Computed values

compound; space group; system; functional; result; expt.
B20 CoGe; -; -; r2SCAN; "density ρ 9.05 g/cm^3; decomposition energy ΔE_d (compound minus competing phases) 84 meV/atom; cohesion energy 4.32 eV/atom; density of states at the Fermi level 0.25 per eV per atom"; CoGe (Ni3Sn4 type, C2/m): density = 8.24 g/cm³ (pycnometric)
a-Si–La–Y–O–N (24.2 at.% Si, 8.7 at.% La, 6.7 at.% Y, 38 at.% O and 22.3 at.% N); -; -; a learned potential; "density ρ 4.178 g/cm^3; number density 73.785 atoms/nm³; cation coordination number (average) 5.138"; -
hcp Sc; P63/mmc; no spin; r2SCAN; "density ρ 3.00 g/cm^3; cohesion energy 3.99 eV/atom; density of states at the Fermi level 2.054 per eV per atom"; "Sc (P63/mmc): cohesive energy = 377.8 kJ/mol, or 3.916 eV per atom (enthalpy of atomisation); Sc (α, P63/mmc): density = 2.99 g/cm³ (293 K)"
MgRu2Ge2; I4/mmm; -; r2SCAN; "density ρ 7.285 g/cm^3; average nearest-neighbor distance ⟨d_NN⟩ 2.562 Å; a-axis lattice constant 4.215 Å; length of lattice vector c 9.537 Å; mean bond length between the Mg site and its 18 nearest neighbours 3.240 Å"; -